## amorphous Fe39Co34B27
r2SCAN results
remark: a learned potential made the glass
density: 7.643 g/cm³
mean coordination: 12.11
mean bond length: 2.400 Å
formation energy: -0.029 eV/atom

## VB2O4 (#56)
r²SCAN+U results
density: 3.88 g/cm³
energy above competing phases: 168 meV/atom

## SrTa2O6 (Pnma)
r2SCAN results
density: 7.64 g/cm³
energy above competing phases: -30 meV/atom
cohesive energy: 7.16 eV/atom

## SrVO5P (#15)
r²SCAN+U results
density: 4.25 g/cm³

## Al5CoRu5Ta (#119)
r2SCAN results
density: 9.081 g/cm³
mean distance to the nearest neighbour: 2.575 Å
lattice constant a: 4.240 Å
lattice constant c: 17.91 Å
mean distance from the Ta site to its 8 nearest neighbours: 2.633 Å

## amorphous 70.6ZnO–17.6In2O3–11.8WO3 (mol%)
r²SCAN+rVV10 results
remark: a learned potential made the glass
density: 6.35 g/cm³

## AuMgRbSe2 (#13)
r2SCAN results
density: 5.402 g/cm³
mean distance to the nearest neighbour: 2.694 Å
lattice constant a: 7.881 Å
lattice constant b: 6.098 Å
lattice constant c: 6.530 Å
β of the conventional cell: 114.5 °

## SbPTe (P4/nmm)
r²SCAN+D3(BJ) results
density: 6.202 g/cm³
mean distance to the nearest neighbour: 2.898 Å
lattice constant a: 3.759 Å
lattice constant c: 10.62 Å
mean distance from the Te site to its 4 nearest neighbours: 3.047 Å

## Ga3Y2LuO9 (#185)
r2SCAN results
density: 6.45 g/cm³
energy above competing phases: 36 meV/atom
cohesive energy: 6.10 eV/atom

## a-Si0.75Zr0.25O0.687N0.875
r²SCAN+rVV10 results
remark: a learned potential made the glass
density: 3.53 g/cm³

## amorphous 88.3HfO2–11.7Y2O3 (mol%)
r²SCAN+rVV10 results
remark: a learned potential made the glass
density: 8.587 g/cm³
Young's modulus: 148.742 GPa
mean coordination of the cations: 6.440
mean bond length: 2.156 Å
formation energy: -3.775 eV/atom

## Mg7Co2O9 (Cmmm)
r²SCAN+U results
density: 4.25 g/cm³
energy above competing phases: 0 meV/atom

## Rh2PtSe5 (#12)
r²SCAN+rVV10 results
density: 8.58 g/cm³
energy above competing phases: 24 meV/atom
cohesive energy: 4.38 eV/atom
states at Fermi level: 0.30 per eV per atom

## Au5MoP4 (#11)
r²SCAN+rVV10 results
density: 10.85 g/cm³
energy above competing phases: 69 meV/atom
cohesive energy: 4.08 eV/atom
states at Fermi level: 0.24 per eV per atom

## TiHf4N5 (#166)
r2SCAN results
density: 12.35 g/cm³
energy above competing phases: 43 meV/atom
cohesive energy: 7.34 eV/atom
states at Fermi level: 0.33 per eV per atom

## CoMn (#123)
PBEsol results
remark: not the ground state
density: 9.363 g/cm³
lattice constant a: 2.413 Å
shortest distance from Co to another atom: 2.413 Å

## Ti3GaN2 (#194)
r2SCAN results
density: 5.68 g/cm³
energy above competing phases: 21 meV/atom
cohesive energy: 5.93 eV/atom
states at Fermi level: 0.58 per eV per atom

## Sr3W2O9 (R-3c)
r2SCAN results
density: 6.89 g/cm³
energy above competing phases: 70 meV/atom
cohesive energy: 6.21 eV/atom

## V4Nb3TaO20 (#6)
r2SCAN results
density: 3.54 g/cm³

## amorphous Sb38Se57S5
r²SCAN+rVV10 results
density: 5.150 g/cm³
mean bond length: 2.630 Å
formation energy: -0.174 eV/atom

## ZnHf3Si3 (#12)
r2SCAN results
density: 9.87 g/cm³
energy above competing phases: 57 meV/atom
cohesive energy: 5.61 eV/atom
states at Fermi level: 0.23 per eV per atom

## GaCoSb2 (#6)
r²SCAN+rVV10 results
density: 6.81 g/cm³
energy above competing phases: 114 meV/atom
cohesive energy: 3.47 eV/atom
states at Fermi level: 0.27 per eV per atom

## Zn16Ge15Sb32Po (#81)
HSEsol results
density: 5.72 g/cm³
energy above competing phases: 46 meV/atom

## barium orthogermanate (#33)
r2SCAN results
density: 5.72 g/cm³
energy above competing phases: -63 meV/atom
cohesive energy: 5.48 eV/atom
observed: Ba2GeO4 (orthorhombic, Pnma): density 5.71 g/cm³

## PdAg3PtNb (#1)
r2SCAN results
density: 12.08 g/cm³
mean distance to the nearest neighbour: 2.730 Å
lattice constant a: 5.514 Å
lattice constant b: 5.532 Å
lattice constant c: 6.765 Å

## scheelite strontium tungstate (#88)
r2SCAN results
density: 6.330 g/cm³
mean distance to the nearest neighbour: 1.918 Å
lattice constant a: 5.431 Å
lattice constant c: 11.93 Å
mean distance from Sr to its 8 nearest neighbours: 2.597 Å
observed: density 6.354 g/cm³ (scheelite), a = 5.417, c = 11.951 Å (scheelite)

## PbSi6 (#164)
r2SCAN results
density: 4.04 g/cm³
energy above competing phases: 22 meV/atom
cohesive energy: 4.38 eV/atom
states at Fermi level: 0.10 per eV per atom

## IrZr (#63)
r2SCAN results
density: 12.86 g/cm³
energy above competing phases: -124 meV/atom
cohesive energy: 7.38 eV/atom
states at Fermi level: 0.33 per eV per atom

## Ni2NbTi (#123)
r2SCAN results
density: 7.80 g/cm³
energy above competing phases: 90 meV/atom
cohesive energy: 5.35 eV/atom
states at Fermi level: 0.81 per eV per atom

## ScMn3Bi4O12 (#5)
r2SCAN results
density: 8.09 g/cm³
energy above competing phases: 41 meV/atom
cohesive energy: 4.73 eV/atom

## SnGa2Fe (#136)
r2SCAN results
density: 7.38 g/cm³
energy above competing phases: 213 meV/atom
cohesive energy: 3.27 eV/atom
states at Fermi level: 0.25 per eV per atom

## AlGa2N3 (#36)
r2SCAN results
density: 5.21 g/cm³
energy above competing phases: 1 meV/atom
cohesive energy: 4.90 eV/atom